Compound, Symmetry, System, Theory, Remark, Result
Cu1 S2 Y1, "Pnma, #62", missing copper atom, r2SCAN with HSE06 band edges, -, E(0/-1) - E_VBM 0.06 eV; E_CBM - E(0/-1) 2.61 eV
cubic scandium oxide, "Ia-3, #206", magnesium–vacancy defect pair (Mg_Sc–V_Sc), r²SCAN, -, E(0/-1) - E_VBM 0.65 eV
amorphous Al25Hf12.5O62.5, -, "cadmium incorporated on the hafnium site, mean over sites", HSE, this method failed its lab check; a learned potential made the glass, E(0/-1) - E_VBM 2.30 eV; E_CBM - E(0/-1) 3.43 eV; E(-1/-2) - E_VBM 1.42 eV; E_CBM - E(-1/-2) 4.31 eV; E(0/-2) - E_VBM 1.86 eV; E_CBM - E(0/-2) 3.87 eV
CuBS2, I-42d, F on S's site, r2SCAN with HSE06 band edges, -, E(+1/0) - E_VBM 1.74 eV; E_CBM - E(+1/0) 1.03 eV; E(0/-1) - E_VBM 2.18 eV; E_CBM - E(0/-1) 0.59 eV
SrAg2SiS4, I222, Al on Si's site, r2SCAN with HSE06 band edges, -, E(0/-1) - E_VBM 0.04 eV; E_CBM - E(0/-1) 1.67 eV
amorphous AlN, -, "B on Al's site, mean over sites", r²SCAN, the same calculation in HSE06 failed its lab check in oxides; a learned potential made the glass, E(+1/0) - E_VBM 0.02 eV; E(0/-1) - E_VBM 2.70 eV
lithium metagermanate (Li2GeO3), "Cmc2_1, #36", "missing oxygen atom, site 8b at 0.15 0.18 0.4", r2SCAN with HSE06 band edges, further charges may be stable, E(+2/0) - E_VBM 2.10 eV; E_CBM - E(+2/0) 3.56 eV
K1 Nd1 S2, "R-3m, #166", neodymium antisite on the potassium site, r2SCAN+rVV10 with HSE06 band edges, further charges may be stable; 4f levels left out, E(+2/+1) - E_VBM 2.90 eV; E_CBM - E(+2/+1) 0.23 eV; E(+1/0) - E_VBM 3.07 eV; E_CBM - E(+1/0) 0.06 eV
monoclinic ZrO2, P21/c, Cl on O's site next to a vacancy of Zr, HSE, Cl_O–v_Zr(+1) can rearrange into a lower defect; the host may rearrange around Cl_O–v_Zr(+1); Cl_O–v_Zr can rearrange into a lower defect, E(+1/-1) - E_VBM 1.43 eV; E_CBM - E(+1/-1) 3.78 eV
Cs2 Te2, "Pbam, #55", antimony incorporated on the tellurium sublattice, DD-RSH-CAM, -, E(+1/0) - E_VBM 0.27 eV; E_CBM - E(+1/0) 2.15 eV; E(0/-1) - E_VBM 1.15 eV; E_CBM - E(0/-1) 1.27 eV
alpha-alumina, "R-3c, #167", chlorine–chlorine defect pair (Cl_O–Cl_O), r²SCAN, at or just beyond a band edge in HSE06, E(0/-1) - E_VBM 7.48 eV
strontium metasilicate (SrSiO3), "Pm-3m, #221", missing oxygen atom, DD-RSH-CAM, further charges may be stable, E(+2/+1) - E_VBM 4.46 eV; E_CBM - E(+2/+1) 1.68 eV; E(+1/0) - E_VBM 4.61 eV; E_CBM - E(+1/0) 1.53 eV